{"formula": "K₅Na₃Mo₄O₁₆", "sg": "P1, No. 1", "case": "Vac_Na center, Wyckoff position 1a at (0.34, 0.67, 0.68), chemical potentials most favourable to the defect", "xc": "r2SCAN with HSE06 band edges", "formation energy with Fermi level at valence band top (charge +1) [eV]": 0.72, "formation energy with Fermi level at valence band top (charge 0) [eV]": 1.79, "formation energy with Fermi level at valence band top (charge -1) [eV]": 3.56}
{"formula": "scheelite ThGeO₄", "xc": "r2SCAN meta-GGA", "net magnetic moment [μB per atom]": 0.0}
{"formula": "HfTaFe₂", "sg": "P4/mmm, No. 123", "xc": "r2SCAN meta-GGA", "field gradient Vzz (Hf) [×10²¹ V/m²]": -6.97, "field gradient's asymmetry (Hf)": 0.82, "quadrupole coupling size (Hf) [MHz]": 568, "highest NQR line (Hf) [MHz]": 113, "field gradient Vzz (Ta) [×10²¹ V/m²]": -4.23, "field gradient's asymmetry (Ta)": 0.26}
{"formula": "Cs₃Rb₃MnCl₈", "sg": "R-3m, No. 166", "xc": "r2SCAN+U+rVV10", "nearest neighbours (Mn–Cl) [Å]": 2.60, "nearest neighbours (Rb–Cl) [Å]": 3.21, "nearest neighbours (Cs–Cl) [Å]": 3.38}
{"formula": "FeAl", "sg": "Imma, No. 74", "case": "(001) in-plane biaxial strain of +2%", "xc": "HSE06 hybrid DFT", "remark": "doubtful: it relaxed to a cell whose proportions differ from the given one's by over 8%", "net magnetic moment [μB per atom]": 1.3}
{"formula": "BaV4O9", "sg": "P4/n", "xc": "r2SCAN+U", "formation energy [eV per atom]": -2.6}
{"formula": "BaSb2", "sg": "P21/m", "xc": "r2SCAN + spin-orbit coupling", "remark": "The undoped crystal's own electrons and holes change the coefficient by 10 μV/K or more up to 10²⁰ per cm³ at 300 K, up to 10²⁰ at 600 K and up to 10²⁰ at 900 K, and the second set's often at heavier doping and lower temperature too. Those values, of which some even have their sign reversed, hang on the overlap, and on giving electrons and holes the same relaxation time. r2SCAN can close a real gap. HSE06 gives these bands no gap", "undoped conductivity over relaxation time (300 K) [×10¹⁸ per Ω m s]": 10, "undoped conductivity over relaxation time (600 K) [×10¹⁸ per Ω m s]": 14, "undoped conductivity over relaxation time (900 K) [×10¹⁸ per Ω m s]": 19}
{"formula": "Sr₂Ni₂As₂N", "sg": "C2/m, No. 12", "xc": "r2SCAN meta-GGA", "elastic constant (C46) [GPa]": 5.6}
{"formula": "HoZnPO", "sg": "R-3m, No. 166", "xc": "r2SCAN meta-GGA", "distance to the next valence band [eV]": 0.00}
{"formula": "CaBiO₂(NO₃)", "sg": "Imm2, No. 44", "xc": "r2SCAN+rVV10", "electron mass within layers [m_e]": 1.2, "electron density of states mass [m_e]": 1.8, "effective density of conduction states at 300 K [per cm³]": 6e+19, "distance to the next conduction band [eV]": 1.46, "hole mass [m_e]": 4.9, "hole mass within layers [m_e]": 3.5}
{"formula": "V₆Mo₅Pt", "sg": "Immm, No. 71", "xc": "r2SCAN meta-GGA", "states at the Fermi level per eV per atom of its element (V 3d)": 0.45, "states at the Fermi level per eV per atom of its element (Mo 4d)": 0.39, "states at the Fermi level per eV per atom of its element (Pt 5d)": 0.24}
{"formula": "Te", "sg": "R-3, No. 148", "case": "Cuᵢ center, in the growth regime where the defect forms most readily", "xc": "r2SCAN+rVV10 with HSE06 band edges", "remark": "further charges may be stable", "formation energy with Fermi level at valence band top (charge +1) [eV]": 0.21, "formation energy with Fermi level at valence band top (charge 0) [eV]": 0.77, "formation energy with Fermi level at valence band top (charge -1) [eV]": 1.21}
{"formula": "Si", "case": "Au_Si-Te_Si pair", "xc": "r2SCAN meta-GGA", "lowest energy found relative to the nearest pair (charge -1, 3.85 Å apart) [eV]": 0.81, "lowest energy found relative to the nearest pair (charge -1, 4.52 Å apart) [eV]": 1.10}
{"formula": "Fr2Cd2S3", "sg": "C2/m", "xc": "r2SCAN+rVV10", "field gradient Vzz (Fr) [×10²¹ V/m²]": -21.5, "field gradient's asymmetry (Fr)": 0.94, "field gradient Vzz (Cd) [×10²¹ V/m²]": 5.35, "field gradient's asymmetry (Cd)": 0.42}
{"formula": "AlPTe4", "sg": "P-42c", "case": "temperature: 900, bands: hse06, carriers: electrons, doping: 19", "xc": "AMSET without the carriers' screening of phonons (r2SCAN's bands fitted to HSE06's, with spin-orbit coupling)", "Seebeck coefficient with 10¹⁹ electrons per cm³ at 900 K by AMSET [μV/K]": -356, "peak power factor with electrons at 900 K by AMSET [μW/(cm K²)]": 4.0, "peak power factor with electrons at 900 K by AMSET along the best axis [μW/(cm K²)]": 5.5, "ratio of the best axis's peak power factor with electrons at 900 K by AMSET to the worst axis's at that doping": 1.7, "peak figure of merit with electrons at 900 K for an assumed lattice": 0.32}
{"formula": "trirutile WV₂O₆", "case": "Sc_W center, substituted fraction x = 1/4", "xc": "HSE06 hybrid DFT", "substitution energy [eV]": -2.2}